First-principles data

CHGNet 0.3.0 (machine-learned potential) gives La₈N₄S₃Se₃ (Pm, No. 6) a unit cell volume of 466.2 Å³ and a number of formula units Z of 1. DFT-LDA predicts that ScGaN2 (R-3m) has a unit cell volume (hexagonal axes) of 121.4 Å³, a number of formula units Z of 3 and a volume per atom of 10.12 Å³. HSE06 hybrid DFT gives Ir₃Na₃Se₅S (Cm, No. 8) a unit cell volume of 480.4 Å³ and a number of atoms in the cell of 24. r2SCAN+rVV10 gives PtLaTe (P6₃/mmc, No. 194) a unit cell volume of 304.0 Å³ and a number of atoms in the cell of 12. r2SCAN+rVV10 predicts that LaBi3Te6 (P21/m) has a volume of the unit cell of 712.4 Å³ and a number of formula units Z of 2. HISS gives In₄NiCuAg₆ (Cm, No. 8) a volume of the conventional unit cell (Z = 2) of 428.2 Å³ and a volume per atom of 17.84 Å³. rVV10 gives SnZrSe₃Te (P3m1, No. 156) a unit cell volume (Z = 1) of 169.5 Å³. r2SCAN+U gives RhCoSr₂O₆ (C2/m, No. 12) a cell volume V of 238.6 Å³ and a number of atoms in the cell of 20. r2SCAN meta-GGA gives NaTlMg2F6 (P4/mmm) a unit cell volume (10 atoms) of 126.6 Å³. r2SCAN meta-GGA gives NiCs₂H₅ (P4/mmm, No. 123) a unit cell volume of 153.2 Å³ and a number of atoms in the cell of 8. r2SCAN meta-GGA predicts that Mn2V2O7 (C2/m) has a unit cell volume of 272.6 Å³, a number of formula units Z of 2 and a volume per atom of 12.39 Å³. DFT-LDA gives In₂TeSe (P-3m1, No. 164) a cell volume V (8 atoms) of 247.3 Å³. r2SCAN meta-GGA gives Ga₁₂Pt₇Y₂ (P-6, No. 174) a cell volume V of 354.9 Å³ and a number of atoms in the cell of 21. r2SCAN meta-GGA predicts that CeBaO₃ (Imma, No. 74) has a unit-cell volume (20 atoms) of 343.2 Å³. r2SCAN meta-GGA gives Y₂SbTe (Fd-3m, No. 227) a conventional cell volume (64 atoms) of 1903 Å³ and a volume per atom of 29.73 Å³. r2SCAN meta-GGA predicts that Co₁₀Mn₄VSi₅ (R-3m, No. 166) has a unit cell volume (hexagonal axes, Z = 3) of 658.2 Å³. r2SCAN+rVV10 gives HgTaHS2 (R3m) a unit cell volume (hexagonal axes) of 266.8 Å³ and a number of formula units Z of 3. PET-OMAD-S (machine-learned potential) predicts that In₃Al₂N₅ (Imm2, No. 44) has a unit cell volume of 265.7 Å³, a number of formula units Z of 2 and a volume per atom of 13.29 Å³. SevenNet-0 (machine-learned potential) gives TiNbNi2Zn2 (P-3m1) a unit cell volume of 83.47 Å³ and a number of formula units Z of 1. HSE06 hybrid DFT gives BaTeSe₂ (P4mm, No. 99) a volume of the unit cell (4 atoms) of 126.3 Å³ and a volume per atom of 31.57 Å³. r2SCAN meta-GGA predicts that Zn₄AuPd (C2/m, No. 12) has a unit cell volume of 174.2 Å³ and a number of atoms in the cell of 12. rVV10 predicts that α-ZrSi (Pnma, No. 62) has a cell volume V of 143.6 Å³ and a number of atoms in the cell of 8. r2SCAN meta-GGA predicts that EuB4O6F2 (P-3) has a volume of the conventional unit cell of 134.4 Å³ and a number of formula units Z of 1. optB88-vdW predicts that scheelite WSrO₄ has a volume of the unit cell of 358.4 Å³ and a number of atoms in the cell of 24. HSE06 hybrid DFT gives Ga₂NbTiAs₂ (P4mm, No. 99) a unit-cell volume of 100.7 Å³ and a number of atoms in the cell of 6. DFT (PBEsol) gives BiSnSbSe₄ (R3m, No. 160) a unit cell volume (hexagonal axes, 21 atoms) of 543.5 Å³ and a volume per atom of 25.88 Å³. DFT-LDA gives TaYO₄ (P-4m2, No. 115) a cell volume V (6 atoms) of 65.82 Å³ and a volume per atom of 10.97 Å³. r2SCAN meta-GGA gives HgCu₂GeS₂Se₂ (P1, No. 1) a unit cell volume (Z = 1) of 172.1 Å³. r2SCAN meta-GGA gives Al₇AgY₂ (P-4m2, No. 115) a unit-cell volume of 196.5 Å³, a number of atoms in the cell of 10 and a volume per atom of 19.65 Å³. PET-MAD-S 1.6 (machine-learned potential) predicts that Ga₂Pd₅Mg (I4/mmm, No. 139) has a unit-cell volume (16 atoms) of 237.9 Å³ and a volume per atom of 14.87 Å³. r2SCAN meta-GGA predicts that SrPd2Ge (Pnma) has a conventional cell volume (Z = 4) of 319.8 Å³. DFT-LDA predicts that Cu₂SrO₂ (I4₁/amd, No. 141) has a volume of the unit cell (Z = 4) of 273.7 Å³.